r2SCAN+U+rVV10 predicts that BaMnCl4 (I4_1/amd) has a net spin moment of 0.00 μB per atom.
r2SCAN+rVV10 gives GdHfF7 (P2_1) (remark: the magnetic order is undecided) a net spin moment of 0.00 μB per atom.
HSE06 predicts that La2NiGaO6 (C2/m) (spins ferromagnetic) has a net spin moment of 0.10 μB per atom.
r²SCAN gives LiCuRu2O6 (Cm) a net spin moment of 0.00 μB per atom.
r²SCAN gives TaNiB (Cmcm) a net spin moment of 0.00 μB per atom.
r2SCAN+rVV10 gives SrPb4Te5 (R-3m) a net spin moment of 0.00 μB per atom.
r2SCAN+rVV10 predicts that ZrAl2Mn3 (P4/mmm) has a net spin moment of 1.54 μB per atom.
EV93 gives Fe8Ag (I4/mmm) a net spin moment of 2.26 μB per atom.
PBEsol gives CoPt4Ni4 (I4/mmm) a net spin moment of 0.67 μB per atom.
r²SCAN gives MnPd12Sb3 (P4/mmm) a net spin moment of 0.00 μB per atom.
r2SCAN+rVV10 predicts that Rb4Ce3USe8 (R-3m) has a net spin moment of 0.38 μB per atom.
PBEsol gives Ti2Ag3 (Cmcm) a net spin moment of 0.38 μB per atom.
r2SCAN+U gives beta-nickel pyrophosphate a net spin moment of 0.00 μB per atom.
r2SCAN+U gives Cs2Ni3RhF12 (R-3m) a net spin moment of 0.28 μB per atom.
LDA gives ordered Hf0.5Ti0.5IrCoGa (P-4m2) (remark: doubtful: it relaxed to a cell whose proportions differ from the given one's by over 8%) a net spin moment of 0.00 μB per atom.
vdW-DF-cx predicts that CrCu3 (Pm-3m) (remark: not the ground state) has a net spin moment of 1.03 μB per atom.
r²SCAN gives antiperovskite Mn3ZnN (Pm-3m) (remark: the magnetic order is undecided) a net spin moment of 2.05 μB per atom.
r²SCAN predicts that Mn2CrTiS6 (R3) (remark: not the ground state) has a net spin moment of 1.20 μB per atom.
r²SCAN predicts that Mg15Cd (P-6m2) has a net spin moment of 0.00 μB per atom.
r2SCAN+rVV10 predicts that BaAuVTe3 (P2_1/m) has a net spin moment of 0.37 μB per atom.
HSE06 gives U2Ni3Al (P63/mmc) a net spin moment of 0.66 μB per atom.
HISS predicts that Pt5Ni (P4/mmm) (spins alternating (110) planes) (remark: doubtful) has a net spin moment of 0.00 μB per atom.
r²SCAN predicts that La3Co2Sn3 (C2/m) has a net spin moment of 0.00 μB per atom.
r²SCAN gives CaCo4Zn8 (I4/mmm) a net spin moment of 0.42 μB per atom.